First-principles data

* Ni2MgO3 (No. 71): MACE-MPA-0 (machine-learned potential) (remark: not the ground state) volume of the unit cell 115.5 Å³, number of atoms in the cell 12, volume per atom 9.624 Å³
* Al4C2SSe (No. 82): SOGGA conventional cell volume 251.2 Å³, number of formula units Z 2
* CoY2 (No. 62): r2SCAN unit cell volume 280.8 Å³, number of atoms in the cell 12
* PdAgZn (I4mm): HSE12s (remark: doubtful: it relaxed to a cell whose proportions differ from the given one's by over 8%) unit-cell volume (6 atoms) 93.52 Å³
* Sn3CuPd12 (No. 123): r2SCAN volume of the conventional unit cell 249.1 Å³, number of atoms in the cell 16, volume per atom 15.57 Å³
* RuCoKCl6 (No. 5): r2SCAN+U+rVV10 volume of the unit cell (Z = 2) 459.2 Å³
* RuCu2Ti3 (No. 59): PW91 unit-cell volume 176.3 Å³, number of atoms in the cell 12
* GeSnO3 (No. 221): WC unit-cell volume (Z = 1) 63.97 Å³
* germanium diphosphide (No. 62): r2SCAN conventional cell volume 544.1 Å³, number of formula units Z 8, volume per atom 22.67 Å³
* Ti2Hf2CN (No. 65): r2SCAN conventional cell volume (Z = 2) 170.9 Å³
* CuNiCl6 (No. 148): r2SCAN conventional cell volume (hexagonal axes, 24 atoms) 476.1 Å³
* AlMo2Ti (No. 123): PBE volume of the conventional unit cell 63.45 Å³, number of atoms in the cell 4, volume per atom 15.86 Å³
* In2Al3As5 (Cm): HSE06 conventional cell volume 499.4 Å³, number of atoms in the cell 20, volume per atom 24.97 Å³
* Ni8FeCo (Cmmm): PBEsol unit-cell volume (Z = 2) 209.0 Å³
* Ag8S (No. 71): PBEsol cell volume V 331.6 Å³, number of atoms in the cell 18
* Co2ZnC (Fm-3m): PBEsol cell volume (16 atoms) 150.5 Å³
* Li2MgSiS2Se2 (No. 5): LDA conventional cell volume (Z = 2) 331.9 Å³, volume per atom 20.75 Å³
* 3C-silicon carbide (No. 216): PBEsol unit cell volume (Z = 4) 83.14 Å³, volume per atom 10.39 Å³
* Na3AsF6 (C2/m): r2SCAN cell volume (40 atoms) 571.6 Å³
* Mn2Mo3C (No. 213): r2SCAN unit-cell volume (Z = 4) 320.2 Å³
* RhScLiSb (No. 216): r2SCAN volume of the conventional unit cell 263.0 Å³, number of atoms in the cell 16, volume per atom 16.44 Å³
* WTa2O7 (No. 14): r2SCAN+rVV10 unit cell volume 469.2 Å³, number of formula units Z 4
* TiTa (Cmmm): PBEsol conventional cell volume (4 atoms) 68.48 Å³
* Ni4ZrAs2 (No. 136): r2SCAN unit cell volume 184.1 Å³, number of formula units Z 2